With r²SCAN, we obtain for monoclinic Rh₂AuAl₈ (space group C2/m, monoclinic) a states at Fermi level with spin-orbit coupling of 0.18 per eV per atom.
Calculations on N on O's site in Al2Ge2O7 (space group C2/c) (site 8f at 0.1 0.08 0.1, in the growth that favours it most) with r2SCAN with HSE06 band edges yield a formation energy with Fermi level at valence band top (charge +3) of -0.37 eV, a formation energy with Fermi level at valence band top (charge +2) of 0.52 eV, a formation energy with Fermi level at valence band top (charge +1) of 1.69 eV, a formation energy with Fermi level at valence band top (charge 0) of 3.20 eV and a formation energy with Fermi level at valence band top (charge -1) of 6.01 eV.
Calculations on Hᵢ in tetragonal lithium hexafluorogermanate (space group P4₂/mnm, tetragonal) with HSE06 (remark: further charges may be stable) yield a transition level above valence band (+1/-1) of 6.34 eV and a transition level below conduction band (+1/-1) of 2.47 eV.
Calculations on holes in monoclinic Sr₃B₆O₁₁F₂ (space group P2₁, monoclinic) with HSE06 + spin-orbit coupling (remark: The holes are so heavy that they may hop rather than move in bands, which the calculation assumes) yield a highest power factor over relaxation time (300 K) of 1.8 ×10¹⁰ W/(m K² s), a highest power factor over relaxation time (600 K) of 1.1 ×10¹⁰ W/(m K² s) and a highest power factor over relaxation time (900 K) of 0.87 ×10¹⁰ W/(m K² s).